Simulation summary

catamarcaite Cu6GeS8W by r²SCAN -> mean Bader basin volume V_Bader of Cu 13.5 Å³, mean Bader basin volume V_Bader of Ge 13.3 Å³, mean Bader basin volume V_Bader of W 13.6 Å³, mean Bader basin volume V_Bader of S 24.3 Å³
LiNb8O10 (space group I41/amd) by r²SCAN -> mean Bader basin volume V_Bader of Li 3.1 Å³, mean Bader basin volume V_Bader of Nb 12.8 Å³, mean Bader basin volume V_Bader of O 13.0 Å³
Fe2GeNb (space group Fm-3m) by r²SCAN -> mean Bader basin volume V_Bader of Fe 12.1 Å³, mean Bader basin volume V_Bader of Nb 13.3 Å³, mean Bader basin volume V_Bader of Ge 15.3 Å³
I2RbTl (space group P4/mmm) by r2SCAN+rVV10 -> mean Bader basin volume V_Bader of Rb 27.6 Å³, mean Bader basin volume V_Bader of Tl 33.1 Å³, mean Bader basin volume V_Bader of I 47.3 Å³
GeLa4NSi (space group Cmcm) by r²SCAN -> mean Bader basin volume V_Bader of La 24.6 Å³, mean Bader basin volume V_Bader of Ge 40.6 Å³, mean Bader basin volume V_Bader of Si 40.0 Å³, mean Bader basin volume V_Bader of N 14.8 Å³
Ra4YMn3O12 (space group R-3m) by r2SCAN+U -> mean Bader basin volume V_Bader of Ra 25.2 Å³, mean Bader basin volume V_Bader of Y 11.8 Å³, mean Bader basin volume V_Bader of Mn 6.6 Å³, mean Bader basin volume V_Bader of O 13.0 Å³
Mn6Fe2Co (space group P21/m) by r²SCAN -> mean Bader basin volume V_Bader of Mn 12.7 Å³, mean Bader basin volume V_Bader of Fe 13.5 Å³, mean Bader basin volume V_Bader of Co 13.7 Å³
NaAg2ZnF6 (space group P21/c) by r²SCAN -> mean Bader basin volume V_Bader of Na 7.8 Å³, mean Bader basin volume V_Bader of Ag 16.5 Å³, mean Bader basin volume V_Bader of Zn 8.5 Å³, mean Bader basin volume V_Bader of F 13.3 Å³
Br2Eu7H12 (space group P-6) by r²SCAN -> mean Bader basin volume V_Bader of Eu 19.8 Å³, mean Bader basin volume V_Bader of H 10.3 Å³, mean Bader basin volume V_Bader of Br 29.4 Å³
La3Tc4U2 (space group C2/m) by r²SCAN -> mean Bader basin volume V_Bader of La 25.0 Å³, mean Bader basin volume V_Bader of U 24.5 Å³, mean Bader basin volume V_Bader of Tc 23.6 Å³
AuNb3V8 (space group P3m1) by r²SCAN -> mean Bader basin volume V_Bader of Nb 16.7 Å³, mean Bader basin volume V_Bader of V 13.3 Å³, mean Bader basin volume V_Bader of Au 23.0 Å³
F2FrLi (space group C2/c) by r²SCAN -> mean Bader basin volume V_Bader of Fr 37.5 Å³, mean Bader basin volume V_Bader of Li 2.9 Å³, mean Bader basin volume V_Bader of F 17.3 Å³
Rb2TlMn2Cl7 (space group I4/mmm) by r2SCAN+U+rVV10 -> mean Bader basin volume V_Bader of Rb 28.1 Å³, mean Bader basin volume V_Bader of Tl 30.4 Å³, mean Bader basin volume V_Bader of Mn 10.8 Å³, mean Bader basin volume V_Bader of Cl 30.2 Å³
BiCeOSe2 (space group P4/nmm) by r²SCAN -> mean Bader basin volume V_Bader of Ce 19.0 Å³, mean Bader basin volume V_Bader of Bi 24.6 Å³, mean Bader basin volume V_Bader of O 12.6 Å³, mean Bader basin volume V_Bader of Se 32.8 Å³
Ba2CdReO6 (space group Fm-3m) by r²SCAN -> mean Bader basin volume V_Bader of Ba 22.6 Å³, mean Bader basin volume V_Bader of Cd 13.0 Å³, mean Bader basin volume V_Bader of Re 9.1 Å³, mean Bader basin volume V_Bader of O 13.0 Å³
Cu2HfZn3 (space group P6/mmm) by r²SCAN -> mean Bader basin volume V_Bader of Hf 15.9 Å³, mean Bader basin volume V_Bader of Cu 14.0 Å³, mean Bader basin volume V_Bader of Zn 14.0 Å³
GaZr2 (space group P63/mmc) by r²SCAN -> mean Bader basin volume V_Bader of Zr 18.0 Å³, mean Bader basin volume V_Bader of Ga 23.9 Å³
F8HgPd2Rb (space group P-1) by r²SCAN -> mean Bader basin volume V_Bader of Rb 25.7 Å³, mean Bader basin volume V_Bader of Hg 18.1 Å³, mean Bader basin volume V_Bader of Pd 16.8 Å³, mean Bader basin volume V_Bader of F 14.5 Å³
C8H12Ag2FeN4O2S2 (space group P21/c) by r2SCAN+rVV10 -> mean Bader basin volume V_Bader of S 15.5 Å³
Ag5PdZn6 (space group Immm) by r²SCAN -> mean Bader basin volume V_Bader of Pd 17.9 Å³, mean Bader basin volume V_Bader of Ag 17.7 Å³, mean Bader basin volume V_Bader of Zn 12.8 Å³
Ag2F7Tl2 (space group Cmmm) by r²SCAN -> mean Bader basin volume V_Bader of Tl 16.5 Å³, mean Bader basin volume V_Bader of Ag 20.5 Å³, mean Bader basin volume V_Bader of F 13.4 Å³
FeIn2O4 (space group I41/amd) by r2SCAN+U -> mean Bader basin volume V_Bader of Fe 12.7 Å³, mean Bader basin volume V_Bader of In 11.4 Å³, mean Bader basin volume V_Bader of O 13.8 Å³
NiZn2 (space group P4/mmm) by r²SCAN -> mean Bader basin volume V_Bader of Ni 13.2 Å³, mean Bader basin volume V_Bader of Zn 15.2 Å³
CuFeLaO6Zn (space group Pc) by r2SCAN+U -> mean Bader basin volume V_Bader of La 17.0 Å³, mean Bader basin volume V_Bader of Cu 8.6 Å³, mean Bader basin volume V_Bader of Zn 9.8 Å³, mean Bader basin volume V_Bader of Fe 6.9 Å³, mean Bader basin volume V_Bader of O 11.5 Å³